First-principles data

When RhCsTe2 (space group R-3m) is calculated with DFT-r2SCAN, the unit-cell volume (hexagonal axes, 12 atoms) is 372.8 Å³.

We ran HSE12s on AuRbTe (space group P63/mmc) and found that its volume of the conventional unit cell (6 atoms) is 203.3 Å³ and its volume per atom is 33.88 Å³.

We ran DFT (LDA) on OsV (space group Pm-3m) and found that its conventional cell volume is 26.15 Å³, its number of formula units Z is 1 and its volume per atom is 13.07 Å³.

When Al4Ni2PtCu (space group C2/m) is calculated with DFT-PBEsol, the unit cell volume is 203.0 Å³ and the number of atoms in the cell is 16.

When NiAs-type NbS (space group P63/mmc) is calculated with r²SCAN+SOC, the volume of the unit cell (4 atoms) is 62.44 Å³ and the volume per atom is 15.61 Å³.

When Ga5BN6 (space group P3m1) is calculated with PET-OMAD-S (machine-learned potential), the cell volume V is 125.7 Å³, the number of formula units Z is 1 and the volume per atom is 10.47 Å³.

We ran r²SCAN+rVV10 on Zn(NH3)CN2 (space group P212121) and found that its unit cell volume is 332.2 Å³ and its number of formula units Z is 4.

We ran r²SCAN+D4 on HgCaSrP2 (space group Cmc21) and found that its cell volume is 491.2 Å³ and its number of atoms in the cell is 20.